PrHoS3 in Cmcm / DFT (r2SCAN) / electron mass (along a): 0.41 m_e / electron mass (along c): 0.67 m_e / electron mass (along b): 0.67 m_e
Sr2BiAlTe5 in Cmc21 / r2SCAN+rVV10 / electron mass (along a): 0.15 m_e / electron mass (along c): 0.62 m_e / electron mass (along b): 1.4 m_e
BaTeF6 in Fdd2 / DFT (r2SCAN) / electron mass (along a): 4.0 m_e / electron mass (along b): 4.1 m_e / electron mass (along c): 7.5 m_e
monoclinic indium niobate / DFT (r2SCAN) / electron mass (at 27° from a): 1.2 m_e / electron mass (at 27° from the normal to the ab plane): 1.7 m_e / electron mass (along b): 2.1 m_e
Ra3Te2Se in P-3m1 / r2SCAN+rVV10 / electron mass (in the ab plane): 0.41 m_e / electron mass (along c): 0.42 m_e
Ag4BeF6 in Cc / DFT (r2SCAN) / electron mass (at 5° from the normal to the ab plane): 0.53 m_e / electron mass (along b): 0.59 m_e / electron mass (at 5° from a): 0.84 m_e
MgSe2 in C2/m / r2SCAN+rVV10 / electron mass (at 10° from [10−1]): 0.047 m_e / electron mass (at 5° from [101]): 0.25 m_e / electron mass (along b): 0.44 m_e
K2MgI2Br2 in C2/m / r2SCAN+rVV10 / electron mass (along b): 0.27 m_e / electron mass (at 20° from c): 0.35 m_e / electron mass (at 20° from the normal to the bc plane): 0.42 m_e
K3NaSe2 in Ibam / r2SCAN+rVV10 / electron mass (along a): 0.29 m_e / electron mass (along b): 0.30 m_e / electron mass (along c): 0.31 m_e
Tutton salt K2Zn(SeO4)2·6H2O / DFT (r2SCAN) / electron mass (at 7° from a): 0.59 m_e / electron mass (at 7° from the normal to the ab plane): 0.61 m_e / electron mass (along b): 0.62 m_e
BaCeO2Cl in P4mm / r2SCAN+U / electron mass (in the ab plane): 0.67 m_e / electron mass (along c): 0.73 m_e
Cu2PdO4 in P-1 / DFT (r2SCAN) / electron mass (at 7° from [101]): 0.46 m_e / electron mass (at 26° from [10−1]): 0.90 m_e / electron mass (at 15° from the normal to the ac plane): 1.5 m_e
C3H2F3N3S in P21/c / r2SCAN+rVV10 / electron mass (along b): 10 m_e / electron mass (at 16° from the normal to the ab plane): 16 m_e / electron mass (at 16° from a): 16 m_e
PaTiO4Cl in C2/m / DFT (r2SCAN) / electron mass (along b): 1.9 m_e / electron mass (at 8° from c): 4.5 m_e / electron mass (at 8° from the normal to the bc plane): 10 m_e
(B2H4Br2)(H2) in P-1 / r2SCAN+rVV10 / electron mass (at 19° from a): 0.73 m_e / electron mass (at 21° from b): 3.6 m_e / electron mass (at 5° from the normal to the ab plane): 27 m_e
Al4GeS7 in Pmn21 / DFT (r2SCAN) / electron mass (along b): 0.54 m_e / electron mass (along a): 1.4 m_e / electron mass (along c): 1.5 m_e
CsTlOsCl6 in C2 / r2SCAN+rVV10 / electron mass (along a): 10 m_e
SrWF6 in R-3 / r2SCAN+U / electron mass (along c): 15 m_e
BiInGeO5 in C2/c / DFT (r2SCAN) / electron mass (at 4° from [101]): 0.57 m_e / electron mass (at 8° from [10−1]): 1.8 m_e / electron mass (along b): 2.8 m_e
Ra2AsI in R-3m / r2SCAN+rVV10 / electron mass (in the ab plane): 0.46 m_e / electron mass (along c): 0.45 m_e
Rb3UPu2Te6 in C2/m / r2SCAN+rVV10 / electron mass (along b): 6.3 m_e / electron mass (along a): 7.8 m_e
RbLaS2 in R-3m / r2SCAN+rVV10 / electron mass (in the ab plane): 0.67 m_e / electron mass (along c): 0.68 m_e
RbKPdCl4 in Pmmm / r2SCAN+rVV10 / electron mass (along b): 0.73 m_e / electron mass (along c): 0.91 m_e / electron mass (along a): 9.8 m_e
Tl4Cd3F10 in I4/mmm / DFT (r2SCAN) / electron mass (in the ab plane): 0.60 m_e / electron mass (along c): 3.1 m_e